Computed values

In experiments on Yb4As3 (I-43d), the density is 8.977 g/cm³ (anti-Th3P4 type, X-ray diffraction). In experiments on Yb4As3 (trigonal charge-ordered, R3c), the Sommerfeld coefficient is 200.2 mJ/(mol K²) (approximate, low-temperature semimetal). r²SCAN predicts that cubic Yb4As3 (space group I-43d, cubic) has a formation energy relative to the convex hull of 0.0 meV per atom, a cohesive energy (E_coh) of 3.89 eV atom⁻¹, a N(EF) of 2.10 per eV per atom, a γ_bare of 34.72 mJ/(mol K²), a D_calc of 9.08 g/cm³ and an E_form (SOC) of -1.521 eV atom⁻¹.

r²SCAN predicts that tetragonal La2Hf2O5Se2 (space group I4/mmm, tetragonal) has a 50 K vibrational entropy of 25 J/(mol K), a 100 K vibrational entropy of 90 J/(mol K), a 200 K vibrational entropy of 208 J/(mol K), a 298 K vibrational entropy of 295 J/(mol K), a 600 K vibrational entropy of 470 J/(mol K) and a 1000 K vibrational entropy of 606 J/(mol K).

PBEsol+DMFT predicts that VFe (space group Pm-3m) has a Sommerfeld coefficient γ of 25.08 mJ/(mol K²).

r²SCAN gives monoclinic Y2Ni2Al3 (space group C2/m, monoclinic) a formation energy relative to the convex hull of 34 meV per atom, a cohesive energy (E_coh) of 4.66 eV atom⁻¹, a N(EF) of 0.63 per eV per atom, a γ_bare of 10.29 mJ/(mol K²) and a D_calc of 4.97 g/cm³.

r2SCAN+rVV10 predicts that a-Ge0.19Te0.73Se0.08 (remark: a learned potential made the glass) has a vibrational entropy at 300 K of 5.83 k_B per atom and a zero point energy EZP of 19.7 meV per atom.

r²SCAN predicts that rhombohedral CdAlBiS (space group R3m, rhombohedral) has a softest optical mode frequency at q = 0 (negative if unstable) of 40.94 cm⁻¹, an average linear CTE at room temperature of 7.549 ×10⁻⁶ K⁻¹, a basal-plane linear expansion coefficient α⊥ at room temperature of 8.517 ×10⁻⁶ K⁻¹, a linear expansion coefficient α∥c at room temperature of 5.613 ×10⁻⁶ K⁻¹, a mode-averaged Grüneisen parameter at room temperature of 0.827 and an isobaric heat capacity Cp at room temperature of 92.92 J/(mol K).

r²SCAN predicts that AgIn in which Cu and Bi respectively replace 5 of 10 Ag and 2 of 10 In atoms (remark: it fails the test of stability) has a reaction volume change ΔV/V0 (elements → compound) of -4.67 %, a formation enthalpy ΔHf of 0.0501 eV/atom and a formation energy relative to competing phases of 0.092 eV/atom.

r²SCAN predicts that tetragonal HfNiCuSi2 (space group I-4m2, tetragonal) has a formation energy relative to the convex hull of 0.0 meV per atom, a cohesive energy (E_coh) of 5.46 eV atom⁻¹, a N(EF) of 0.24 per eV per atom, a γ_bare of 2.85 mJ/(mol K²), a D_calc of 8.69 g/cm³ and an E_form (SOC) of -0.610 eV atom⁻¹.